Compound & Symmetry & Method & Electron effective mass along a direction 4° from [001] [m₀] & b-axis electron effective mass [m₀] & Effective mass of conduction electrons along a direction inclined 4° to the reciprocal lattice vector a* [m₀] \\
\hline
C$_2$H$_{12}$F$_5$N$_6$Sb & C2/m & r2SCAN+rVV10 & 0.90 & 1.1 & 3.9 \\